Within SevenNet-l3i5 (machine-learned potential), MnZn2 in Pmn21 is found to have a cell volume (12 atoms) of 169.2 Å³.
tetragonal CsCoF4 in No. 123 was studied in r2SCAN+U, where its cell volume (6 atoms) equals 99.06 Å³.
tetragonal BaZrO3 in No. 140 was studied in r2SCAN meta-GGA, where its cell volume (20 atoms) equals 297.3 Å³ and its volume per atom equals 14.87 Å³.
rhombohedral YAgSSe in No. 166 was studied in r2SCAN meta-GGA, where its cell volume (hexagonal axes, Z = 6) equals 560.3 Å³.
Cs3SrPb2Cl9 in P-3m1 was studied in r2SCAN+rVV10, where its cell volume equals 535.9 Å³ and its number of atoms in the cell equals 15.
Within HSE06+D3(BJ), monoclinic La3ScI4Br4 in No. 8 is found to have a cell volume (24 atoms) of 805.6 Å³.
rhombohedral Ag2CuAl2 in No. 166 was studied in GGA-PBEsol, where its cell volume (hexagonal axes) equals 227.4 Å³, its number of formula units Z equals 3 and its volume per atom equals 15.16 Å³.
tetragonal AuGa3As2Se2 in No. 115 was studied in r2SCAN meta-GGA, where its cell volume equals 189.9 Å³, its number of atoms in the cell equals 8 and its volume per atom equals 23.74 Å³.
Within r2SCAN meta-GGA, sinoite (Si2N2O) is found to have a cell volume (20 atoms) of 237.4 Å³ and a volume per atom of 11.87 Å³.
Within r2SCAN meta-GGA, tetragonal HfTaC2 in No. 123 is found to have a cell volume of 46.85 Å³ and a number of formula units Z of 1.
tetragonal AgInSiSe4 in No. 82 was studied in r2SCAN+rVV10, where its cell volume (14 atoms) equals 375.8 Å³ and its volume per atom equals 26.84 Å³.
Within r2SCAN meta-GGA, orthorhombic NbO2F in No. 74 is found to have a cell volume (16 atoms) of 243.4 Å³.
Within r2SCAN+rVV10, orthorhombic Mg6IrBi2 in No. 71 is found to have a cell volume (18 atoms) of 449.3 Å³.
Within r2SCAN meta-GGA, orthorhombic BaCaPd4Si4 in No. 51 is found to have a cell volume of 764.8 Å³ and a number of formula units Z of 4.
orthorhombic PrFeCo4 in No. 65 was studied in r2SCAN meta-GGA, where its cell volume equals 177.5 Å³ and its number of formula units Z equals 2.
trigonal Hg3SSe2 in No. 157 was studied in PET-MAD-S 1.6 (machine-learned potential), where its cell volume (12 atoms) equals 342.6 Å³ and its volume per atom equals 28.55 Å³.
cubic Mn in No. 213 was studied in GGA-PBEsol, where its cell volume equals 209.8 Å³ and its number of atoms in the cell equals 20.
Si was studied in r2SCAN meta-GGA, where its cell volume (8 atoms) equals 160.9 Å³.
Within r2SCAN meta-GGA, monoclinic Mg2NiAl in No. 12 is found to have a cell volume of 272.0 Å³ and a number of formula units Z of 4.
orthorhombic ZrAtBr2 in No. 40 was studied in r2SCAN+rVV10, where its cell volume equals 550.9 Å³ and its number of formula units Z equals 4.
rhombohedral CsMnCl4 in No. 148 was studied in PBE+U, where its cell volume (hexagonal axes) equals 1792 Å³ and its number of atoms in the cell equals 54.
Within PW91, cubic CsPbF3 in Pm-3m is found to have a cell volume (5 atoms) of 117.3 Å³ and a volume per atom of 23.46 Å³.
Within PET-OMat-S (machine-learned potential), trigonal MoGeC2 in No. 156 is found to have a cell volume (Z = 2) of 100.6 Å³.
monoclinic NaLi2Ce3S6 in No. 12 was studied in HSE06 hybrid DFT, where its cell volume (24 atoms) equals 561.0 Å³.